GdBi(PO4)2 (space group #119) / r2SCAN meta-GGA / volumetric mass density 6.04 g/cc / formation energy ΔEcp relative to the most competing phases 17 meV per atom / cohesion energy 5.63 eV/atom
Ba (space group Im-3m) / r2SCAN meta-GGA / volumetric mass density 3.51 g/cc / formation energy ΔEcp relative to the most competing phases 0 meV per atom; vs observed: density 3.59 g/cm³ (bcc, 293 K, X-ray diffraction)
WSe2 (space group C2/m) / GGA-PBE / volumetric mass density 7.46 g/cc / formation energy ΔEcp relative to the most competing phases 92 meV per atom / cohesion energy 5.01 eV/atom / density of states at the Fermi energy 0.15 per eV per atom; vs observed: WSe2 (P63/mmc): cohesive energy 5.13 eV per atom (heats of formation); WSe2 (hexagonal, P63/mmc): density 9.2 g/cm³ (298 K)
Li2AgF4 (space group #14) / r2SCAN meta-GGA / volumetric mass density 3.83 g/cc / formation energy ΔEcp relative to the most competing phases 62 meV per atom / cohesion energy 3.68 eV/atom
potassium triselenide (space group #18), treated as non-magnetic / r2SCAN meta-GGA / volumetric mass density 3.41 g/cc / cohesion energy 2.77 eV/atom; vs observed: K2Se3 (Cmc21): density 3.31 g/cm³ (directly measured, not X-ray density)
titanium diphosphide (space group #62) / GGA-PBEsol / volumetric mass density 4.43 g/cc / density of states at the Fermi energy 0.23 per eV per atom; vs observed: TiP2 (phase not stated): density 4.272 g/cm³ (X-ray)
Zr2TcRu (space group #225) / r2SCAN meta-GGA / volumetric mass density 9.10 g/cc / cohesion energy 6.58 eV/atom / density of states at the Fermi energy 0.41 per eV per atom
CsSnH3 (space group #160) / r2SCAN+rVV10 / volumetric mass density 3.92 g/cc / formation energy ΔEcp relative to the most competing phases 49 meV per atom / cohesion energy 2.39 eV/atom